crystal & space group & method & result & measured \\
\hline
CsBr & R3m, No. 160 & PET-OMAD-S (machine-learned potential) & lowest optical-branch frequency at the BZ center (negative for an imaginary mode) 42.48 cm^-1; mean linear thermal expansivity at 300 K 32.69 ×10⁻⁶ K⁻¹; CTE perpendicular to c at 300 K 85.47 ×10⁻⁶ K⁻¹; linear thermal expansion coefficient parallel to the c axis at 300 K -72.88 ×10⁻⁶ K⁻¹; Grüneisen coefficient at a temperature of 300 K 1.327; C$_P$(T = 300 K) 51.46 J/(mol K) & CsBr (Pm-3m): linear thermal expansion coefficient = 47.9 10⁻⁶/K (293 to 323 K), linear thermal expansion coefficient = 47 10⁻⁶/K (300 K), heat capacity = 52.9 J/(mol K) (298 K); CsBr (cubic, Pm-3m): linear thermal expansion coefficient = 48 10⁻⁶/K (single crystal); CsBr (phase not stated): Grüneisen parameter = 1.93 (at normal volume (V/V0 = 1)) \\
TbNiAl$_2$ & Cmcm & PBEsol+DMFT & linear specific heat coefficient γ 5.576 mJ/(mol K²) & - \\
A15 IrNb$_3$ & - & DFT-PBEsol & mean linear thermal expansivity at 300 K 5.404 ×10⁻⁶ K⁻¹; Grüneisen coefficient at a temperature of 300 K 1.631; C$_P$(T = 300 K) 97.00 J/(mol K); entropy at 298.15 K 132.56 J/(mol K) & - \\
Pt$_3$Pd$_4$Rh & Pmm2, No. 25 & DFT (r2SCAN) & ΔE$_{hull}$ 20 meV/atom; cohesive energy per atom 4.87 eV/atom; total DOS at the Fermi energy 1.29 per eV per atom; Sommerfeld parameter γ from the bare DOS at E$_F$ 24.40 mJ/(mol K²); theoretical density 15.45 g cm⁻³; ΔH$_f$ (incl. SOC) -0.016 eV/atom & - \\
Sn$_2$Pt$_3$PdGd$_2$ & P3m1, No. 156 & DFT (r2SCAN) & ΔE$_{hull}$ 0.0 meV/atom; cohesive energy per atom 5.46 eV/atom; total DOS at the Fermi energy 0.46 per eV per atom; Sommerfeld parameter γ from the bare DOS at E$_F$ 8.56 mJ/(mol K²); theoretical density 12.6 g cm⁻³; ΔH$_f$ (incl. SOC) -0.978 eV/atom & - \\
Al$_2$AuPd$_2$ & P4/mbm, No. 127 & DFT (r2SCAN) & ΔE$_{hull}$ 56 meV/atom; cohesive energy per atom 4.45 eV/atom; total DOS at the Fermi energy 0.29 per eV per atom; Sommerfeld parameter γ from the bare DOS at E$_F$ 3.45 mJ/(mol K²); theoretical density 10.16 g cm⁻³; ΔH$_f$ (incl. SOC) -0.687 eV/atom & - \\
Y3Au4Si2 & C2/m & DFT (r2SCAN) & ΔE$_{hull}$ 31 meV/atom; cohesive energy per atom 4.82 eV/atom; total DOS at the Fermi energy 0.28 per eV per atom; Sommerfeld parameter γ from the bare DOS at E$_F$ 5.85 mJ/(mol K²); theoretical density 9.81 g cm⁻³; ΔH$_f$ (incl. SOC) -0.918 eV/atom & - \\
NiZnLa$_2$O$_6$ & R$\bar{3}$, No. 148 & r²SCAN+U, harmonic, at constant volume & C$_V$ at 298 K (harmonic, r²SCAN+U) 200 J/(mol K) & - \\